First-principles data

* SrCuSn₂Si (strontium copper tin silicide) (I4mm): r²SCAN unit-cell volume (Z = 2) 230.0 Å³, volume per atom 23.00 Å³
* InGaNAs (R3m): GGA-PBEsol conventional cell volume (hexagonal axes) 224.0 Å³, number of atoms in the cell 12
* magnesite (MgCO3) (R-3c): rev-vdW-DF2 volume of the unit cell (hexagonal axes, Z = 6) 289.2 Å³
* Mo2C (P-31m): r²SCAN unit cell volume (9 atoms) 112.0 Å³, volume per atom 12.44 Å³